Crystal; Symmetry; System; Functional; Remark; Result
monoclinic Ag2SeF6; C2/m, no. 12; electron transport; HSE06+SOC; -; "Seebeck coefficient at 900 K and a carrier concentration of 1e+18 cm⁻³ -767 μV K⁻¹; Seebeck coefficient at 900 K and a carrier concentration of 1e+19 cm⁻³ -569 μV K⁻¹; Seebeck coefficient at 900 K and a carrier concentration of 1e+20 cm⁻³ -373 μV K⁻¹; Seebeck coefficient at 900 K and a carrier concentration of 1e+21 cm⁻³ -188 μV K⁻¹"
orthorhombic Ag2CuLa2; Amm2, no. 38; -; DFT (r2SCAN); -; "electric field gradient V_zz at Cu 4.74 ×10²¹ V/m²; EFG asymmetry (Cu) 0.76; magnitude of the Cu quadrupole coupling constant 25.2 MHz; position of the highest-frequency peak in the copper NQR spectrum 13.8 MHz"
SrMg2VF8; Cmmm; -; r2SCAN+U; -; E(VB) − E(VB−1) in the spin channel of the valence-band maximum 0.11 eV
orthorhombic Zn2SiO5; Imm2, no. 44; electron transport; r2SCAN+SOC; -; "Seebeck coefficient at room temperature and a carrier concentration of 1e+18 cm⁻³ -410 μV K⁻¹; Seebeck coefficient at room temperature and a carrier concentration of 1e+19 cm⁻³ -219 μV K⁻¹; Seebeck coefficient at room temperature and a carrier concentration of 1e+20 cm⁻³ -72 μV K⁻¹"
tetragonal Sn3Pd4LaSr2; P-4m2, no. 115; -; DFT (r2SCAN); -; "minimum palladium–tin bond distance d_min 2.63 angstrom; minimum lanthanum–palladium bond distance d_min 2.88 angstrom; minimum strontium–palladium bond distance d_min 3.41 angstrom"
SrPdZn2; R3m; -; DFT (r2SCAN); -; "N_4d(E_F) of Sr in states/(eV·Sr atom) 0.53; N_4d(E_F) of Pd in states/(eV·Pd atom) 0.15; N_3d(E_F) of Zn in states/(eV·Zn atom) 0.008"
AlN (0001) contacted by Pd; -; -; DFT (r2SCAN); -; interface energy per unit area 1.74 J/m²
orthorhombic Pt2ScSi; Cmcm, no. 63; -; DFT (r2SCAN); -; bulk modulus B 189 GPa
cubic ZnTi3C; Pm-3m, no. 221; -; DFT (r2SCAN); metallic, and in good metals electrons carry most of the heat; "electronic contribution to the thermal conductivity at room temperature (Wiedemann–Franz law) 23 W/mK; B/G 1.37; longitudinal speed of sound 7.84 km s⁻¹; shear wave velocity 4.77 km s⁻¹; average sound speed v_avg 5.27 km s⁻¹; T_D 647 K; minimum lattice thermal conductivity κ_min 1.6 W/mK"
hexagonal PdLuAs; P-62m, no. 189; hole-type charge carriers; r2SCAN+SOC; The undoped crystal's own electrons and holes change the coefficient by 10 μV/K or more up to 10²⁰ per cm³ at 300 K, up to 10²¹ at 600 K and up to 10²¹ at 900 K, and the second set's often at heavier doping and lower temperature too. Those values, of which some even have their sign reversed, hang on the overlap, and on giving electrons and holes the same relaxation time. r2SCAN can close a real gap. HSE06 gives these bands no gap; "maximum S²σ/τ at room temperature 4.9 ×10¹⁰ W/(m K² s); maximum S²σ/τ at 600 K 8.3 ×10¹⁰ W/(m K² s); maximum S²σ/τ at 900 K 8.3 ×10¹⁰ W/(m K² s)"
monoclinic lithium orthotantalate; P2/c, no. 13; neutral tantalum monovacancy (V_Ta), Wyckoff site 4g, x = 0.3, y = 0.38, z = 0.42, tantalum-rich environment; DFT (r2SCAN); -; formation enthalpy 14.6 eV
Mg2C3; Pnnm; -; DFT (PBEsol); -; computed E_gap 1.6 eV